Task: estimate the DFT (LDA) result for Ge5 S3 Te2 (Immm).
Answer: unit-cell volume 426.4 Å³ and number of formula units Z 2

Q: What does DFT (PBEsol) give for Ba1 Ni1 P2 V1 (I-4m2)?
A: The volume of the conventional unit cell (Z = 2) is 186.4 Å³.

Q: What does r²SCAN+rVV10 give for Ag1 Ga1 Nb2 S5 (C2)?
A: The conventional cell volume is 744.5 Å³ and the number of atoms in the cell is 36.

Task: estimate the EAM (force field) result for 2H-metallic silver.
Answer: conventional cell volume (2 atoms) 34.20 Å³

Q: What does PET-OMat-S+D3(BJ) (machine-learned potential) give for helium (He) (Im-3m)?
A: The cell volume is 22.24 Å³ and the number of atoms in the cell is 2.

Q: What does hybrid DFT (HSE06) give for Ge1 O4 S1 (Pnma)?
A: The unit cell volume (Z = 4) is 409.0 Å³ and the volume per atom is 17.04 Å³.

Q: What does DFT (PBEsol) give for Na3VO4 (I-42m)?
A: The conventional cell volume (16 atoms) is 237.6 Å³.

Q: What does hybrid DFT (HSE06) give for ordered ScP0.5Sb0.5 (P4/mmm)?
A: The unit cell volume is 88.24 Å³, the number of atoms in the cell is 4 and the volume per atom is 22.06 Å³.

Q: What does DFT (PBE) give for Bi1 Cu1 (P63/mmc)?
A: The unit cell volume (Z = 2) is 87.88 Å³.

Task: estimate the PET-OMat-S (machine-learned potential) result for FeAuNi (I4mm).
Answer: volume of the unit cell (6 atoms) 81.62 Å³

Q: What does DFT (r2SCAN) give for K1 N12 Si6 W3 (P-62m)?
A: The unit cell volume (22 atoms) is 306.5 Å³ and the volume per atom is 13.93 Å³.

Q: What does DFT (r2SCAN) give for Na7 O32 Ti16 (Pm)?
A: The conventional cell volume is 581.9 Å³, the number of formula units Z is 1 and the volume per atom is 10.58 Å³.

Task: estimate the r²SCAN+rVV10 result for CLYC (caesium lithium yttrium chloride).
Answer: unit cell volume 1120 Å³ and number of formula units Z 4

Q: What does DFT (PBEsol) give for Cu1 Se2 Y1 (P2/m)?
A: The cell volume (8 atoms) is 177.7 Å³.

Q: What does SCAN+rVV10 give for Ag1 Au3 Sc2 (P4mm)?
A: The volume of the conventional unit cell (6 atoms) is 107.1 Å³.

Q: What does DFT (r2SCAN) give for Cs2NaAuO (P4/mmm)?
A: The conventional cell volume is 161.1 Å³ and the number of atoms in the cell is 5.

Q: What does r²SCAN+rVV10 give for Ce1 Cl6 Na1 Rb1 (P-31c)?
A: The unit cell volume is 587.2 Å³, the number of formula units Z is 2 and the volume per atom is 32.62 Å³.

Task: estimate the PET-OMat-S (machine-learned potential) result for Mn2NiPt9 (P-3m1).
Answer: cell volume V (Z = 1) 179.2 Å³

Task: estimate the r²SCAN+rVV10 result for Ag3 Na1 Te2 (P321).
Answer: volume of the unit cell 159.5 Å³ and number of atoms in the cell 6

Task: estimate the SevenNet-0 (machine-learned potential) result for ferroelectric sodium nitrite.
Answer: cell volume V 110.7 Å³ and number of formula units Z 2

Q: What does DFT (r2SCAN) give for Ni2 Sb4 Sr1 (I4/mmm)?
A: The unit-cell volume is 377.2 Å³ and the number of atoms in the cell is 14.

Task: estimate the DFT (r2SCAN) result for Na1 Sc1 Te2 (R-3m).
Answer: cell volume (hexagonal axes, Z = 3) 347.3 Å³ and volume per atom 28.94 Å³

Q: What does r²SCAN+rVV10 give for In3 Np1 Sc2 Se6 (C2/m)?
A: The unit cell volume is 636.0 Å³, the number of formula units Z is 2 and the volume per atom is 26.50 Å³.

Task: estimate the SevenNet-l3i5 (machine-learned potential) result for Ca2 Fe1 I6 (Fm-3m).
Answer: unit-cell volume (Z = 4) 1225 Å³ and volume per atom 34.04 Å³

Task: estimate the r²SCAN+D3(BJ)-ATM result for vacancy-ordered double perovskite cesium hexabromoplatinate(IV) (Fm-3m).
Answer: cell volume V (36 atoms) 1217 Å³

Q: What does r²SCAN+rVV10 give for Cd1 Cl1 I1 O2 Pb2 (Cm)?
A: The volume of the conventional unit cell is 330.7 Å³ and the number of atoms in the cell is 14.

Q: What does DFT (PBEsol) give for ordered In0.5Al0.5P (P-4m2)?
A: The cell volume V is 90.84 Å³, the number of atoms in the cell is 4 and the volume per atom is 22.71 Å³.

Task: estimate the DFT (PBEsol) result for Mn2 Sb2 Yb1 (P-3m1) (remark: doubtful).
Answer: unit cell volume (5 atoms) 116.0 Å³ and volume per atom 23.21 Å³

Task: estimate the PBEsol+D3(BJ) result for Ge1 In2 O7 Si1 (Cm).
Answer: unit cell volume (Z = 2) 270.1 Å³ and volume per atom 12.28 Å³

Q: What does DFT (r2SCAN) give for Ca1 Cu1 Sb1 (P63/mmc)?
A: The unit-cell volume (6 atoms) is 139.9 Å³ and the volume per atom is 23.32 Å³.

Task: estimate the r²SCAN+D3(BJ) result for Al1 B1 Ga1 Sb3 (Cm).
Answer: unit cell volume 595.7 Å³ and number of atoms in the cell 24

Task: estimate the OFR2 result for ordered CdTe0.5Se0.5 (P-4m2).
Answer: unit cell volume (4 atoms) 124.4 Å³ and volume per atom 31.10 Å³